Simulation summary

Within r²SCAN+rVV10 with HSE06 band edges, Cu<sub>2</sub>CdSnTe<sub>4</sub> (001) (I-42m) covered by Cu<sub>2</sub>O (110) (Pn-3m) is found to have a barrier height for electrons going from Cu<sub>2</sub>CdSnTe<sub>4</sub> to Cu<sub>2</sub>O of 1.22 eV.
GaSb (110) (F-43m) covered by InAs (110) (F-43m) was studied in r²SCAN+rVV10 with HSE06 band edges (remark: this method missed its lab check), where its barrier height for electrons going from GaSb to InAs equals -0.90 eV. When the interface of GaSb with InAs is measured, the conduction band offset is 0.88 eV (in size).